Simulation summary

At the CAM-B3LYP level, ZnAgSO4F (C2/c) (remark: without LO-TO splitting) shows an ω_max(Γ) of 1140 1/cm.
According to r²SCAN with spin–orbit coupling, Ni8YCa3 (R3m) has a magneto-crystalline anisotropy energy density K_MCA of 0.0015 MJ/m³, a magnetic anisotropy energy (MAE) of 0.0002 meV per magnetic atom and a magnetization due to electron spin of 0.09 T.
According to r2SCAN, Mo2NiRh (Pmmn) has an interband imaginary permittivity ε″ at 3 eV of 32 and an interband imaginary permittivity ε″ at 5 eV of 11.
At the r2SCAN level, the boron interstitial (B_i) in Mo3Gd2O12 (P-421m) shows a single-atom boron binding energy in the host of -0.72 eV, a change in cell volume induced by one extra boron atom of -2.6 Å3 and a change in total cell magnetisation on addition of one boron atom of 1 μ_B.